crystal	space group	system	functional	result
CuBTe2	I-42d	(110) surface	HSE06, with the vacuum from r2SCAN+rVV10	surface ionization energy I from DFT-HSE06 4.87 eV; HSE06 electron affinity of the most stable surface 3.08 eV
HgInGaS₄	#82	(100) face	HSE06, with the vacuum from r2SCAN	surface ionization energy I from DFT-HSE06 7.42 eV; surface electron affinity (EA) from the HSE06 hybrid functional 5.05 eV
Na₂PdCl₆	#14	(101) face	HSE06, with the vacuum from r2SCAN+rVV10	surface ionization energy I from DFT-HSE06 8.18 eV; HSE06 electron affinity of the most stable surface 5.36 eV
PbVO₃Br	#29	(010) face	HSE06, with the vacuum from r2SCAN+rVV10	surface ionization energy I from DFT-HSE06 7.48 eV; HSE06 electron affinity of the most stable surface 5.23 eV
US₂O₉	#2	(110) face	HSE06, with the vacuum from r2SCAN+rVV10	surface ionization energy I from DFT-HSE06 9.99 eV; HSE06 electron affinity of the most stable surface 5.25 eV